Simulation summary

Task: estimate the r2SCAN+rVV10 result for La2YScSe6 (P2_1/c).
Answer: rms displacement at 298 K (Sc, a) 0.100 Å, rms displacement at 298 K (Sc, b) 0.091 Å, rms displacement at 298 K (Sc, c) 0.092 Å, rms displacement at 298 K (Se, a) 0.110 Å, rms displacement at 298 K (Se, b) 0.099 Å and rms displacement at 298 K (Se, c) 0.109 Å

Q: What does r²SCAN give for yttrium sesquioxide (R-3c)?
A: The rms displacement at 298 K (Y, c) is 0.069 Å, the rms displacement at 298 K (Y, perpendicular to c) is 0.065 Å, the rms displacement at 298 K (O, c) is 0.083 Å and the rms displacement at 298 K (O, perpendicular to c) is 0.077 Å.

Q: What does r²SCAN give for ZnV2S4 (Ima2)?
A: The rms displacement at 298 K (Zn, a) is 0.088 Å, the rms displacement at 298 K (Zn, b) is 0.091 Å, the rms displacement at 298 K (Zn, c) is 0.088 Å, the rms displacement at 298 K (V, a) is 0.077 Å, the rms displacement at 298 K (V, b) is 0.079 Å and the rms displacement at 298 K (V, c) is 0.075 Å.

Q: What does r²SCAN give for InZr3F15 (R-3c)?
A: The rms displacement at 298 K (In, c) is 0.076 Å, the rms displacement at 298 K (In, perpendicular to c) is 0.068 Å, the rms displacement at 298 K (Zr, c) is 0.057 Å, the rms displacement at 298 K (Zr, perpendicular to c) is 0.064 Å, the rms displacement at 298 K (F, c) is 0.107 Å and the rms displacement at 298 K (F, perpendicular to c) is 0.113 Å.

Task: estimate the r2SCAN+U result for Sr2MnHfO6 (C2/m).
Answer: rms displacement at 298 K (Hf, a) 0.052 Å, rms displacement at 298 K (Hf, b) 0.052 Å, rms displacement at 298 K (Hf, c) 0.052 Å, rms displacement at 298 K (O, a) 0.087 Å, rms displacement at 298 K (O, b) 0.092 Å and rms displacement at 298 K (O, c) 0.088 Å

Task: estimate the r²SCAN result for LiCu2BP2O8(OH)2 (C2/c).
Answer: rms displacement at 298 K (H, a) 0.207 Å, rms displacement at 298 K (H, b) 0.229 Å, rms displacement at 298 K (H, c) 0.151 Å, rms displacement at 298 K (B, a) 0.076 Å, rms displacement at 298 K (B, b) 0.083 Å and rms displacement at 298 K (B, c) 0.085 Å

Task: estimate the r²SCAN result for MgSnO3 (R3c).
Answer: rms displacement at 298 K (Mg, c) 0.073 Å, rms displacement at 298 K (Mg, perpendicular to c) 0.068 Å, rms displacement at 298 K (Sn, c) 0.054 Å, rms displacement at 298 K (Sn, perpendicular to c) 0.053 Å, rms displacement at 298 K (O, c) 0.072 Å and rms displacement at 298 K (O, perpendicular to c) 0.067 Å

Q: What does r2SCAN+rVV10 give for Ba2SiSe4 (P21/m)?
A: The rms displacement at 298 K (Ba, a) is 0.124 Å, the rms displacement at 298 K (Ba, b) is 0.132 Å, the rms displacement at 298 K (Ba, c) is 0.108 Å, the rms displacement at 298 K (Si, a) is 0.106 Å, the rms displacement at 298 K (Si, b) is 0.104 Å and the rms displacement at 298 K (Si, c) is 0.103 Å.

Q: What does r2SCAN+U give for Ca2NiWO6 (P21/c)?
A: The rms displacement at 298 K (W, a) is 0.057 Å, the rms displacement at 298 K (W, b) is 0.056 Å, the rms displacement at 298 K (W, c) is 0.056 Å, the rms displacement at 298 K (O, a) is 0.079 Å, the rms displacement at 298 K (O, b) is 0.079 Å and the rms displacement at 298 K (O, c) is 0.080 Å.

Task: estimate the r²SCAN result for SrZn(OH)4·H2O (P-1).
Answer: rms displacement at 298 K (O, a) 0.130 Å, rms displacement at 298 K (O, b) 0.137 Å, rms displacement at 298 K (O, c) 0.131 Å, rms displacement at 298 K (H, a) 0.185 Å, rms displacement at 298 K (H, b) 0.190 Å and rms displacement at 298 K (H, c) 0.196 Å

Task: estimate the r²SCAN result for Mn5SiB2 (I4/mcm).
Answer: rms displacement at 298 K (Mn, c) 0.061 Å, rms displacement at 298 K (Mn, perpendicular to c) 0.058 Å, rms displacement at 298 K (Si, c) 0.065 Å, rms displacement at 298 K (Si, perpendicular to c) 0.058 Å, rms displacement at 298 K (B, c) 0.069 Å and rms displacement at 298 K (B, perpendicular to c) 0.066 Å

Q: What does r2SCAN+rVV10 give for K(NH3)2NH2 (C222_1)?
A: The rms displacement at 298 K (H, a) is 0.250 Å, the rms displacement at 298 K (H, b) is 0.252 Å and the rms displacement at 298 K (H, c) is 0.238 Å.

Q: What does r2SCAN+rVV10 give for CsLuS2 (P63/mmc)?
A: The rms displacement at 298 K (Cs, c) is 0.110 Å, the rms displacement at 298 K (Cs, perpendicular to c) is 0.119 Å, the rms displacement at 298 K (Lu, c) is 0.088 Å, the rms displacement at 298 K (Lu, perpendicular to c) is 0.082 Å, the rms displacement at 298 K (S, c) is 0.089 Å and the rms displacement at 298 K (S, perpendicular to c) is 0.089 Å.

Task: estimate the r²SCAN result for O3-potassium chromium disulfide.
Answer: rms displacement at 298 K (K, c) 0.109 Å, rms displacement at 298 K (K, perpendicular to c) 0.117 Å, rms displacement at 298 K (Cr, c) 0.081 Å, rms displacement at 298 K (Cr, perpendicular to c) 0.072 Å, rms displacement at 298 K (S, c) 0.084 Å and rms displacement at 298 K (S, perpendicular to c) 0.081 Å

Q: What does r2SCAN+U give for Sr3ZnCoO6 (C2/c)?
A: The rms displacement at 298 K (Sr, a) is 0.075 Å, the rms displacement at 298 K (Sr, b) is 0.073 Å, the rms displacement at 298 K (Sr, c) is 0.075 Å, the rms displacement at 298 K (Zn, a) is 0.073 Å, the rms displacement at 298 K (Zn, b) is 0.092 Å and the rms displacement at 298 K (Zn, c) is 0.088 Å.

Task: estimate the r2SCAN+rVV10 result for Cs2Ag2ZrTe4 (C222).
Answer: rms displacement at 298 K (Zr, a) 0.104 Å, rms displacement at 298 K (Zr, b) 0.115 Å, rms displacement at 298 K (Zr, c) 0.104 Å, rms displacement at 298 K (Te, a) 0.128 Å, rms displacement at 298 K (Te, b) 0.139 Å and rms displacement at 298 K (Te, c) 0.129 Å

Q: What does r2SCAN+U give for Sr2BiFeO6 (P2_1/c)?
A: The rms displacement at 298 K (Fe, a) is 0.065 Å, the rms displacement at 298 K (Fe, b) is 0.065 Å, the rms displacement at 298 K (Fe, c) is 0.064 Å, the rms displacement at 298 K (O, a) is 0.089 Å, the rms displacement at 298 K (O, b) is 0.095 Å and the rms displacement at 298 K (O, c) is 0.091 Å.

Task: estimate the r2SCAN+rVV10 result for CsYbS2 (R-3m).
Answer: rms displacement at 298 K (Cs, c) 0.113 Å, rms displacement at 298 K (Cs, perpendicular to c) 0.131 Å, rms displacement at 298 K (Yb, c) 0.092 Å, rms displacement at 298 K (Yb, perpendicular to c) 0.082 Å, rms displacement at 298 K (S, c) 0.095 Å and rms displacement at 298 K (S, perpendicular to c) 0.092 Å

Q: What does r²SCAN give for Sc5Si3 (P6_3/mcm)?
A: The rms displacement at 298 K (Sc, c) is 0.081 Å, the rms displacement at 298 K (Sc, perpendicular to c) is 0.079 Å, the rms displacement at 298 K (Si, c) is 0.104 Å and the rms displacement at 298 K (Si, perpendicular to c) is 0.070 Å.

Task: estimate the r²SCAN result for K3Cu3P2 (R-3m).
Answer: rms displacement at 298 K (K, c) 0.160 Å, rms displacement at 298 K (K, perpendicular to c) 0.160 Å, rms displacement at 298 K (Cu, c) 0.128 Å, rms displacement at 298 K (Cu, perpendicular to c) 0.143 Å, rms displacement at 298 K (P, c) 0.117 Å and rms displacement at 298 K (P, perpendicular to c) 0.133 Å

Q: What does r2SCAN+U give for MnZr(BO3)2 (R-3)?
A: The rms displacement at 298 K (O, c) is 0.092 Å and the rms displacement at 298 K (O, perpendicular to c) is 0.074 Å.

Task: estimate the r²SCAN result for disodium trititanate (P2_1/m).
Answer: rms displacement at 298 K (Na, a) 0.123 Å, rms displacement at 298 K (Na, b) 0.139 Å, rms displacement at 298 K (Na, c) 0.211 Å, rms displacement at 298 K (Ti, a) 0.074 Å, rms displacement at 298 K (Ti, b) 0.065 Å and rms displacement at 298 K (Ti, c) 0.073 Å

Task: estimate the r²SCAN result for Dy(SeO3)Cl (Pnma).
Answer: rms displacement at 298 K (Dy, a) 0.102 Å, rms displacement at 298 K (Dy, b) 0.079 Å, rms displacement at 298 K (Dy, c) 0.083 Å, rms displacement at 298 K (Se, a) 0.098 Å, rms displacement at 298 K (Se, b) 0.097 Å and rms displacement at 298 K (Se, c) 0.099 Å

Q: What does r²SCAN give for Cu4PtO5 (P2/m)?
A: The rms displacement at 298 K (O, a) is 0.088 Å, the rms displacement at 298 K (O, b) is 0.070 Å and the rms displacement at 298 K (O, c) is 0.087 Å.